Compound  Symmetry  System  Theory  Remark  Result
Al5CoTe3O18  P321  (03-32) facet, no spin  r²SCAN  -  surface formation energy 1.69 J m-2
Tl2Na2TiTe4  C222  -  PET-MAD-S 1.6 (machine-learned potential)  without LO-TO splitting  highest optical phonon frequency at Γ 281 cm-1
infinite-layer SrCuO2  P4/mmm  +2.25% uniaxial strain along [100]  r²SCAN  -  frequency of the lowest Γ-point optical mode (negative values denote imaginary frequencies) 150.9 cm-1
La3Rh2  R-3c  -  r²SCAN  -  volume 29.4 Å^3/atom
AgBi3O10P2  P1  antisite Bi on the Ag sublattice, in equilibrium with the phases into which the crystal would decompose  r2SCAN with HSE06 band edges  further charges may be stable  formation energy (EF = Eg/2) 1.15 eV
Np3Cs4O10  I4/mmm  -  r²SCAN  -  net spin magnetic moment including spin–orbit interaction 4.70 μB per formula unit
Ta4Nb2C3As3  C2/c  -  r²SCAN  -  D(EF) with spin-orbit interaction 0.30 per eV per atom
AlGa2In3As6  P3m1  -  r²SCAN  without LO-TO splitting  highest optical phonon frequency at Γ 365 cm-1